Computed values

C7H5Br2O2Re in P21/m; r2SCAN+rVV10; distance to the convex hull: 222 meV/atom; atomisation energy per atom: 5.10 eV per atom; D_calc: 3.40 g cm⁻³; formation energy with SOC: -0.251 eV per atom
C6H10Cl4N2Pt in P21/c; r2SCAN+rVV10; distance to the convex hull: 264 meV/atom; atomisation energy per atom: 4.17 eV per atom; D_calc: 2.50 g cm⁻³; formation energy with SOC: -0.229 eV per atom
CaUAs2 in R-3m; r2SCAN+rVV10; distance to the convex hull: 0.0 meV/atom; atomisation energy per atom: 4.87 eV per atom; D_calc: 6.87 g cm⁻³; formation energy with SOC: -1.288 eV per atom
LaFeO2(O2) in P-1; r2SCAN+U; distance to the convex hull: 234 meV/atom; D_calc: 5.52 g cm⁻³
Sr2FeTaO6 in Fm-3m; r2SCAN+U; distance to the convex hull: 7 meV/atom; D_calc: 6.69 g cm⁻³; formation energy with SOC: -3.014 eV per atom
BaIn4I6 in Cm; r2SCAN+rVV10; distance to the convex hull: 68 meV/atom; atomisation energy per atom: 2.84 eV per atom; D_calc: 4.92 g cm⁻³; formation energy with SOC: -0.867 eV per atom
Cs2CaCdP2 in P-4m2; r2SCAN+rVV10; distance to the convex hull: 0.0 meV/atom; atomisation energy per atom: 2.82 eV per atom; D_calc: 4.29 g cm⁻³
La2Ti2SiO9 in C2/m; DFT-r2SCAN; distance to the convex hull: 0.0 meV/atom; atomisation energy per atom: 6.91 eV per atom; D_calc: 5.18 g cm⁻³
Sr3Te2S in P-3m1; r2SCAN+rVV10; distance to the convex hull: 37 meV/atom; atomisation energy per atom: 4.47 eV per atom; D_calc: 4.54 g cm⁻³; formation energy with SOC: -2.147 eV per atom
RbUS4 in C2/c; r2SCAN+rVV10; distance to the convex hull: 101 meV/atom; atomisation energy per atom: 4.45 eV per atom; D_calc: 4.29 g cm⁻³; formation energy with SOC: -1.278 eV per atom
K4BeAs2 in R-3m; r2SCAN+rVV10; distance to the convex hull: 0.0 meV/atom; atomisation energy per atom: 2.51 eV per atom; D_calc: 2.22 g cm⁻³
Na3Ti2VTe6 in C2/m; r2SCAN+rVV10; distance to the convex hull: 0.0 meV/atom; atomisation energy per atom: 3.69 eV per atom; D_calc: 5.16 g cm⁻³; formation energy with SOC: -0.919 eV per atom
orthorhombic SnS in Pnma; r2SCAN+rVV10; distance to the convex hull: 0.0 meV/atom; atomisation energy per atom: 3.79 eV per atom; D_calc: 5.10 g cm⁻³; formation energy with SOC: -0.512 eV per atom [experimental value: cohesive energy = 682 kJ/mol (heats of formation), density = 5.08 g/cm³ (288 to 298 K), formation enthalpy = -100 kJ/mol (298 K)]
Fr2VAs2 in Ibam; r2SCAN+rVV10; distance to the convex hull: 0.0 meV/atom; D_calc: 5.84 g cm⁻³; formation energy with SOC: -0.622 eV per atom
Cs2Cr2USe6 in C2/m; r2SCAN+rVV10; distance to the convex hull: 19 meV/atom; atomisation energy per atom: 4.09 eV per atom; D_calc: 5.53 g cm⁻³; formation energy with SOC: -1.250 eV per atom
Rb3Y(IO3)6 in P-1; DFT-r2SCAN; distance to the convex hull: 0.0 meV/atom; atomisation energy per atom: 3.36 eV per atom; D_calc: 4.60 g cm⁻³; formation energy with SOC: -1.022 eV per atom
Rb2UNp2S6 in C2/m; r2SCAN+rVV10; distance to the convex hull: 25 meV/atom; atomisation energy per atom: 5.15 eV per atom; D_calc: 5.28 g cm⁻³
NaAgBrCl in P-6m2; r2SCAN+rVV10; distance to the convex hull: 98 meV/atom; atomisation energy per atom: 2.97 eV per atom; D_calc: 3.74 g cm⁻³
Zr3Sn2Se8 in C2/m; r2SCAN+rVV10; distance to the convex hull: 82 meV/atom; atomisation energy per atom: 4.73 eV per atom; D_calc: 5.29 g cm⁻³; formation energy with SOC: -1.150 eV per atom
Tl2MgVF6 in Fm-3m; r2SCAN+U; distance to the convex hull: 3 meV/atom; D_calc: 7.04 g cm⁻³; formation energy with SOC: -2.810 eV per atom
C16H11NO in P-1; r2SCAN+rVV10; distance to the convex hull: 438 meV/atom; atomisation energy per atom: 5.19 eV per atom; D_calc: 1.29 g cm⁻³
PbAc2Si2S8 in Cc; r2SCAN+rVV10; distance to the convex hull: 0.0 meV/atom; atomisation energy per atom: 4.99 eV per atom; D_calc: 4.80 g cm⁻³; formation energy with SOC: -1.504 eV per atom
SnGe2Se3 in P21/m; r2SCAN+rVV10; distance to the convex hull: 42 meV/atom; atomisation energy per atom: 3.56 eV per atom; D_calc: 5.67 g cm⁻³; formation energy with SOC: -0.274 eV per atom
RnF4 in P21/c; r2SCAN+rVV10; distance to the convex hull: 0.0 meV/atom; atomisation energy per atom: 1.79 eV per atom; D_calc: 6.17 g cm⁻³; formation energy with SOC: -1.188 eV per atom
PbEuF7 in P21; DFT-r2SCAN; distance to the convex hull: 6 meV/atom; atomisation energy per atom: 4.16 eV per atom; D_calc: 5.60 g cm⁻³; formation energy with SOC: -2.901 eV per atom
KNaAgCl3 in P21/m; r2SCAN+rVV10; distance to the convex hull: 47 meV/atom; atomisation energy per atom: 3.18 eV per atom; D_calc: 3.05 g cm⁻³
Pb3Al2F12 in P21/c; DFT-r2SCAN; distance to the convex hull: 0.0 meV/atom; atomisation energy per atom: 4.74 eV per atom; D_calc: 6.59 g cm⁻³; formation energy with SOC: -3.132 eV per atom
Cs3TaSe4 in Pnma; r2SCAN+rVV10; distance to the convex hull: 0.0 meV/atom; atomisation energy per atom: 4.09 eV per atom; D_calc: 4.79 g cm⁻³; formation energy with SOC: -1.406 eV per atom
ScWN3 in P21/m; DFT-r2SCAN; distance to the convex hull: 28 meV/atom; atomisation energy per atom: 6.40 eV per atom; D_calc: 6.65 g cm⁻³; formation energy with SOC: -1.115 eV per atom
RbCrP2Se2S5 in C2; r2SCAN+rVV10; distance to the convex hull: 5 meV/atom; atomisation energy per atom: 3.62 eV per atom; D_calc: 3.13 g cm⁻³
CuGa2(SeO3)4 in P21/c; r2SCAN+rVV10; distance to the convex hull: 0.0 meV/atom; atomisation energy per atom: 4.08 eV per atom; D_calc: 4.61 g cm⁻³
YAgTeSe in P21; r2SCAN+rVV10; distance to the convex hull: 48 meV/atom; atomisation energy per atom: 4.43 eV per atom; D_calc: 6.27 g cm⁻³; formation energy with SOC: -1.241 eV per atom